First-principles data

1. cubic IrVGe in F-43m, no. 216, at the lattice parameters of VCoGe: PBEsol+DMFT maximum dynamically screened moment of a d shell in the paramagnetic state 0.000 μ_B, maximum instantaneous local moment of a d shell 1.760 μ_B
2. Co3PdNi2 in P4/mmm, (110) surface, 3.5 Å film: PBEsol+DMFT maximum dynamically screened moment of a d shell in the paramagnetic state 1.794 μ_B, maximum instantaneous local moment of a d shell 1.938 μ_B
3. CuInCrS4 in Imma, Fe substituting for Cu, 1 in 4: PBEsol+DMFT maximum dynamically screened moment of a d shell in the paramagnetic state 3.226 μ_B, maximum instantaneous local moment of a d shell 3.332 μ_B
4. tetragonal GaHgMn2 in P4/mmm, no. 123, at the lattice parameters of Mn2ZnGa: PBEsol+DMFT maximum dynamically screened moment of a d shell in the paramagnetic state 2.569 μ_B, maximum instantaneous local moment of a d shell 2.969 μ_B
5. tetragonal NiCu3Ca2As4 in P-4m2, no. 115, neutral missing copper atom (5-fold site), 30-site supercell: PBEsol+DMFT maximum dynamically screened moment of a d shell in the paramagnetic state 0.163 μ_B, maximum instantaneous local moment of a d shell 0.993 μ_B
6. LaMnSb2 in P4/nmm, on the lattice of YMnSb2: PBEsol+DMFT maximum dynamically screened moment of a d shell in the paramagnetic state 3.320 μ_B, maximum instantaneous local moment of a d shell 3.506 μ_B
7. trigonal Ga2AlFe9 in P-3m1, no. 164: PBEsol+DMFT maximum dynamically screened moment of a d shell in the paramagnetic state 1.759 μ_B, maximum instantaneous local moment of a d shell 2.314 μ_B
8. cubic CuLuO3 in Pm-3m, no. 221: PBEsol+DMFT maximum dynamically screened moment of a d shell in the paramagnetic state 0.085 μ_B, maximum instantaneous local moment of a d shell 0.953 μ_B, m*/m_band 1.296
9. tetragonal Ti2Ge in P4/nmm, no. 129: PBEsol+DMFT maximum dynamically screened moment of a d shell in the paramagnetic state 0.261 μ_B, maximum instantaneous local moment of a d shell 1.663 μ_B, m*/m_band 1.279
10. cubic RuTaAs in F-43m, no. 216: PBEsol+DMFT maximum dynamically screened moment of a d shell in the paramagnetic state 0.000 μ_B, maximum instantaneous local moment of a d shell 1.452 μ_B
11. tetragonal Co8Ru in I4/mmm, no. 139, at the lattice parameters of RuIr8: PBEsol+DMFT maximum dynamically screened moment of a d shell in the paramagnetic state 1.596 μ_B, maximum instantaneous local moment of a d shell 1.895 μ_B
12. HfZr2CrC4 in C2/m: PBEsol+DMFT maximum dynamically screened moment of a d shell in the paramagnetic state 1.480 μ_B, maximum instantaneous local moment of a d shell 2.342 μ_B, m*/m_band 2.773
13. hexagonal Co6BSi2 in P-62m, no. 189: PBEsol+DMFT maximum dynamically screened moment of a d shell in the paramagnetic state 0.397 μ_B, maximum instantaneous local moment of a d shell 1.446 μ_B, m*/m_band 1.679
14. orthorhombic CuSrO2, uniaxial strain ∥ [010]: +2%: PBEsol+DMFT maximum dynamically screened moment of a d shell in the paramagnetic state 0.932 μ_B, maximum instantaneous local moment of a d shell 0.974 μ_B
15. orthorhombic Co2Mo in Cmcm, no. 63: PBEsol+DMFT maximum dynamically screened moment of a d shell in the paramagnetic state 0.264 μ_B, maximum instantaneous local moment of a d shell 1.760 μ_B, m*/m_band 1.492
16. triclinic PtCuF6 in P-1, no. 2, antimony substituting for copper (site 1 of 2), 1 of 6 replaced: PBEsol+DMFT maximum dynamically screened moment of a d shell in the paramagnetic state 0.942 μ_B, maximum instantaneous local moment of a d shell 0.991 μ_B